Calculated properties

formula; space group; case; functional; remark; result
SrFeGe2; P21/m, no. 11; -; r2SCAN; -; density of states at the Fermi level 0.46 per eV per atom
WPt2Cu; P4/mmm, no. 123; +1.5% biaxial strain parallel to (100); HSE06; -; lowest ω_opt(Γ) (< 0 if imaginary) 98.16 cm^-1
In6WO12; R-3; W 4f7/2 core level; HSE06; -; binding energy relative to the valence band maximum 32.35 eV
Sc2Au; Pnma, no. 62; (101) surface; r2SCAN; -; work function φ 3.58 eV
bcc Au; -; point defect Ni_Au, with 6.25% nickel; r2SCAN; -; "lattice constant a 3.251 angstrom; mean distance between the dopant and its 8 nearest neighbours 2.729 angstrom; change in cell volume per atom -2.155 %"
Sr2Mg(OH)6; P21/c; -; r²SCAN with spin–orbit coupling; -; "valence-band spin-splitting energy 0.00 meV; α (VB spin splitting) 0.00 eV Å; conduction-band spin splitting 0.00 meV; conduction band spin splitting parameter αc 0.00 eV Å"
Eu3Mg5Si5; Pnma; -; r2SCAN; -; "volume magnetization μ0M 0.86 T; electron spin polarisation at εF 40 %"
Y2IrPtIn4; Amm2, no. 38; -; r2SCAN; -; "imaginary dielectric function ε2 (interband only) at 0.5 eV 36; imaginary dielectric function ε2 (interband only) at 0.75 eV 28; imaginary dielectric function ε2 (interband only) at 1 eV 26; imaginary dielectric function ε2 (interband only) at 1.25 eV 23; imaginary dielectric function ε2 (interband only) at 1.5 eV 22; imaginary dielectric function ε2 (interband only) at 2 eV 18"
Y[B(OH)4](SO4)·2H2O; P-1, no. 2; -; HSE06; -; "calculated minimum direct band gap 7.66 eV; calculated E_gap with SO coupling 7.50 eV"
ThPo2Br2; C2/m; at 300 K; r²SCAN+rVV10; -; "frequency below which phonons contribute 50% of κL 22 cm^-1; frequency below which phonons contribute 90% of κL 59 cm^-1"
AgGeTeO6; C2/c, no. 15; -; r²SCAN and HSE06; -; frequency of the highest polar LO mode 732 cm^-1
ZrBeSi; P63/mmc, no. 194; mobile electrons; HSE06 with spin–orbit coupling; -; "peak τ-scaled power factor σS²/τ at 300 K 15 ×10¹⁰ W/(m K² s); peak τ-scaled power factor σS²/τ at 600 K 44 ×10¹⁰ W/(m K² s); peak τ-scaled power factor σS²/τ at 900 K 61 ×10¹⁰ W/(m K² s)"
Cd3SnBr8; R-3m; -; r²SCAN+rVV10; -; "effective mass of conduction electrons within the a–b plane 0.34 m0; me* along c 0.38 m0"
Ag (100) (Fm-3m)/NaScO2 (10-14) (R-3m) interface; -; -; r²SCAN+rVV10; -; "closest atomic contact across the interface 2.49 angstrom; interface dipole potential 1.32 eV"
HfTiCu; P4/nmm, no. 129; -; PET-MAD-S 1.6 (machine-learned potential); -; "arithmetic mean of the Voigt and Reuss shear moduli 57.33 GPa; VRH-averaged elastic modulus E 147.2 GPa; C11 176.5 GPa; C12 69.75 GPa; C13 91.49 GPa; C33 161.1 GPa"
CsGaSe3; P21/c, no. 14; point defect I_Se, 4e site (0.5, 0.67, 0.69); r²SCAN+rVV10 with HSE06 band edges; further charges may be stable; "zero-phonon line for electron capture in charge state +1 1.42 eV; classical electron capture barrier ΔEb (initial charge +1) 0.03 eV"